DFT results

RbKMg2F6 [P4/mmm] was studied in DFT (PBEsol), where its cell volume equals 129.9 Å³ and its number of formula units Z equals 1. GeNbTi [Ima2, No. 46] was studied in DFT (r2SCAN), where its cell volume equals 198.5 Å³, its number of formula units Z equals 4 and its volume per atom equals 16.54 Å³. InO$_{3}$Sb [R3m, No. 160] was studied in DFT (PBEsol), where its cell volume (hexagonal axes) equals 235.4 Å³ and its number of atoms in the cell equals 15. Within DFT (r2SCAN), Co4Pt [I4/m] is found to have a cell volume of 118.8 Å³ and a number of atoms in the cell of 10. Cl$_{6}$LaY [P$\bar{6}$, No. 174] was studied in DFT (PBE), where its cell volume (Z = 1) equals 206.4 Å³ and its volume per atom equals 25.80 Å³. Br$_{2}$Cl$_{4}$TcV [C2, No. 5] was studied in r2SCAN+U+rVV10, where its cell volume (16 atoms) equals 390.4 Å³. Within DFT (r2SCAN), FeInRh$_{2}$ [Fm$\bar{3}$m, No. 225] is found to have a cell volume (16 atoms) of 239.7 Å³ and a volume per atom of 14.98 Å³. AlAsGaN [Pmm2, No. 25] was studied in revPBE+D3(BJ), where its cell volume equals 63.61 Å³ and its number of formula units Z equals 1. La2CoFeO6 [R-3] was studied in r2SCAN+rVV10, where its cell volume (hexagonal axes) equals 340.8 Å³ and its number of atoms in the cell equals 30. Within DFT (PBEsol), ordered Mg$_{0.2}$Zn$_{0.8}$Se$_{0.4}$S$_{0.2}$Te$_{0.4}$ [Cm, No. 8] is found to have a cell volume (20 atoms) of 491.3 Å³. Within DFT (r2SCAN), Ag$_{2}$MgSe$_{4}$Sn [I$\bar{4}$, No. 82] is found to have a cell volume of 437.9 Å³ and a number of formula units Z of 2. IrV$_{3}$Zr$_{2}$ [R$\bar{3}$m, No. 166] was studied in DFT (PBEsol), where its cell volume (hexagonal axes, Z = 3) equals 289.7 Å³ and its volume per atom equals 16.09 Å³. BaMgTe$_{2}$ [I4/mcm, No. 140] was studied in r2SCAN+rVV10, where its cell volume equals 527.2 Å³, its number of formula units Z equals 4 and its volume per atom equals 32.95 Å³. Within rev-vdW-DF2, BiS$_{4}$Sb [P$\bar{1}$, No. 2] is found to have a cell volume of 283.4 Å³, a number of formula units Z of 2 and a volume per atom of 23.61 Å³. Within PET-OMat-S+D3(BJ) (machine-learned potential), S$_{3}$SeSnZr [P3m1, No. 156] is found to have a cell volume (Z = 1) of 137.0 Å³ and a volume per atom of 22.83 Å³. MnTiF6 [Fm-3m] was studied in WC, where its cell volume equals 496.2 Å³, its number of atoms in the cell equals 32 and its volume per atom equals 15.51 Å³. alpha-Al2O3 [R-3c] was studied in r2SCANh, where its cell volume (hexagonal axes) equals 252.9 Å³ and its number of formula units Z equals 6. Within HSE12, AsNiZn [F$\bar{4}$3m, No. 216] is found to have a cell volume of 175.1 Å³, a number of formula units Z of 4 and a volume per atom of 14.59 Å³. AgAlHg$_{2}$Te$_{4}$ [Pc, No. 7] was studied in r2SCAN+rVV10, where its cell volume equals 518.2 Å³, its number of atoms in the cell equals 16 and its volume per atom equals 32.39 Å³. Al$_{8}$Cu$_{4}$Hf [I4/mmm, No. 139] was studied in DFT (r2SCAN), where its cell volume (Z = 2) equals 374.1 Å³ and its volume per atom equals 14.39 Å³. Ta2PtPd [Cmmm] was studied in BEEF-vdW, where its cell volume (8 atoms) equals 132.5 Å³ and its volume per atom equals 16.56 Å³. Within DFT (r2SCAN), Fe$_{2}$NaO$_{6}$Sr [Fm$\bar{3}$m, No. 225] is found to have a cell volume (Z = 4) of 424.8 Å³ and a volume per atom of 10.62 Å³. MoZn$_{3}$ [Pm$\bar{3}$m, No. 221] was studied in DFT (r2SCAN), where its cell volume equals 55.96 Å³, its number of atoms in the cell equals 4 and its volume per atom equals 13.99 Å³. In$_{2}$SSc$_{2}$ [R$\bar{3}$m, No. 166] was studied in DFT (r2SCAN), where its cell volume (hexagonal axes) equals 338.7 Å³, its number of atoms in the cell equals 15 and its volume per atom equals 22.58 Å³. Within DFT (PBEsol), ordered Mg$_{0.25}$Hg$_{0.75}$S$_{0.25}$Se$_{0.75}$ [P3m1, No. 156] is found to have a cell volume of 219.4 Å³, a number of atoms in the cell of 8 and a volume per atom of 27.42 Å³. NbVAu2 [P4/mmm] was studied in DFT (r2SCAN), where its cell volume equals 65.24 Å³ and its number of formula units Z equals 1. Hf3N3SeCl [R3m] was studied in r2SCAN+rVV10, where its cell volume (hexagonal axes) equals 750.2 Å³ and its number of atoms in the cell equals 48. O$_{3}$W [P4/nmm, No. 129] was studied in PET-MAD-S 1.6 (machine-learned potential), where its cell volume (8 atoms) equals 111.1 Å³. Within r2SCANh, beta-AlF$_{6}$K$_{3}$ [I4/m, No. 87] is found to have a cell volume (Z = 10) of 1499 Å³. Within DFT (PBEsol), AlLi$_{2}$ [Cmmm, No. 65] is found to have a cell volume (12 atoms) of 192.5 Å³. CaCu5-type Ni$_{5}$Y was studied in DFT (LDA) (remark: doubtful), where its cell volume (Z = 1) equals 75.51 Å³ and its volume per atom equals 12.58 Å³. Within hybrid DFT (HSE06), Al$_{3}$As$_{2}$In$_{2}$Sb$_{3}$ [R3m, No. 160] is found to have a cell volume (hexagonal axes) of 869.1 Å³, a number of formula units Z of 3 and a volume per atom of 28.97 Å³.